We ran r²SCAN + spin-orbit coupling on LiTeF5 (Cc, monoclinic) and found that its valence-band spin splitting Δ_v is 0.00 meV, its spin-orbit-induced spin splitting in the conduction band is 26 meV and its spin-splitting parameter α of the conduction band is 0.24 eV Å.
We ran r²SCAN + spin-orbit coupling on uranyl selenate (P21/c, monoclinic) and found that its valence-band spin splitting Δ_v is 0.00 meV, its valence-band spin-splitting strength α_v is 0.00 eV Å, its spin-orbit-induced spin splitting in the conduction band is 0.00 meV and its spin-splitting parameter α of the conduction band is 0.00 eV Å.
When Ba4RuRe2O12 (R-3m, rhombohedral) is calculated with r²SCAN + spin-orbit coupling, the valence-band spin splitting Δ_v is 0.00 meV, the valence-band spin-splitting strength α_v is 0.00 eV Å, the spin-orbit-induced spin splitting in the conduction band is 0.00 meV and the spin-splitting parameter α of the conduction band is 0.00 eV Å.
We ran r²SCAN + spin-orbit coupling on AuSn2SeS3 (R-3m, rhombohedral) and found that its valence-band spin splitting Δ_v is 0.00 meV, its valence-band spin-splitting strength α_v is 0.00 eV Å, its spin-orbit-induced spin splitting in the conduction band is 0.00 meV and its spin-splitting parameter α of the conduction band is 0.00 eV Å.
We ran r²SCAN + spin-orbit coupling on Mg2GaSbO6 (R3) and found that its valence-band spin splitting Δ_v is 5 meV and its spin-orbit-induced spin splitting in the conduction band is 0.00 meV.
We ran r²SCAN + spin-orbit coupling on Cs3PaSe4 (Cmmm, orthorhombic) and found that its valence-band spin splitting Δ_v is 0.00 meV, its valence-band spin-splitting strength α_v is 0.00 eV Å, its spin-orbit-induced spin splitting in the conduction band is 0.00 meV and its spin-splitting parameter α of the conduction band is 0.00 eV Å.
When K3Tl5Br8 (R-3m, rhombohedral) is calculated with r²SCAN + spin-orbit coupling, the valence-band spin splitting Δ_v is 0.00 meV, the valence-band spin-splitting strength α_v is 0.00 eV Å, the spin-orbit-induced spin splitting in the conduction band is 0.00 meV and the spin-splitting parameter α of the conduction band is 0.00 eV Å.
We ran r²SCAN + spin-orbit coupling on tetragonal perovskite strontium hafnate and found that its valence-band spin splitting Δ_v is 0.00 meV, its valence-band spin-splitting strength α_v is 0.00 eV Å, its spin-orbit-induced spin splitting in the conduction band is 0.00 meV and its spin-splitting parameter α of the conduction band is 0.00 eV Å.
When Cs3BiV2O8 (P-3m1, trigonal) is calculated with r²SCAN + spin-orbit coupling, the valence-band spin splitting Δ_v is 0.00 meV, the valence-band spin-splitting strength α_v is 0.00 eV Å, the spin-orbit-induced spin splitting in the conduction band is 0.00 meV and the spin-splitting parameter α of the conduction band is 0.00 eV Å.
We ran r²SCAN + spin-orbit coupling on CaY2PtO6 (P21/c, monoclinic) and found that its valence-band spin splitting Δ_v is 0.00 meV, its valence-band spin-splitting strength α_v is 0.00 eV Å, its spin-orbit-induced spin splitting in the conduction band is 0.00 meV and its spin-splitting parameter α of the conduction band is 0.00 eV Å.
When LiSrBO3 (P21/c, monoclinic) is calculated with r²SCAN + spin-orbit coupling, the valence-band spin splitting Δ_v is 0.00 meV, the valence-band spin-splitting strength α_v is 0.00 eV Å, the spin-orbit-induced spin splitting in the conduction band is 0.00 meV and the spin-splitting parameter α of the conduction band is 0.00 eV Å.
When PdP2O7 (P21/c) is calculated with r²SCAN + spin-orbit coupling, the valence-band spin splitting Δ_v is 0.00 meV, the valence-band spin-splitting strength α_v is 0.00 eV Å, the spin-orbit-induced spin splitting in the conduction band is 0.00 meV and the spin-splitting parameter α of the conduction band is 0.00 eV Å.